Calculations on HfMnRhRu (F4̄3m) with SCAN (remark: other calculations of this phase find no net moment) yield a net magnetic moment of 4.41 μB per formula unit.
Calculations on Be2SiON2 (I-4m2) with r2SCAN yield a magnetic moment of 0.00 μB/formula unit.
Calculations on Rb2MoWBr12 (R-3m) with BEEF-vdW (remark: another spin order may be lower) yield a total magnetic moment per formula unit of 2.00 Bohr magnetons.
Calculations on FRuTe (P3m1) with LDA (VWN) (remark: another spin order may be lower) yield a magnetic moment of 0.95 μB/formula unit.
With r2SCAN+rVV10, we obtain for Be2PoTe (R3m) a magnetic moment of 0.00 μB/formula unit.
With r2SCAN+rVV10, we obtain for Li2Sn3O7 (P-1) a total spin moment of 0.00 μB/formula unit.
Calculations on CoRh (Cmcm) with PBE (remark: not the ground state) yield a net moment of 2.24 μB/formula unit.
Calculations on BaLi₂Te₂ (P3̄m1) with r2SCAN+rVV10 yield a net magnetic moment of 0.00 μB per formula unit.
Calculations on CNV₃ (Pnnm) with r2SCAN yield a magnetic moment of 0.00 μB/formula unit.
With HSEsol, we obtain for Se₃Te₅V₂W₂ (P3m1) (remark: another spin order may be lower) a total magnetic moment per formula unit of 2.02 Bohr magnetons.
With PBEsol, we obtain for RbCl (rubidium chloride) (F4̄3m) a total magnetic moment per formula unit of 0.00 μB.
With PBE, we obtain for Gd₃Ga₅O₁₂ garnet (remark: in its own antiferromagnetic order) a net magnetic moment of 0.00 μB per formula unit.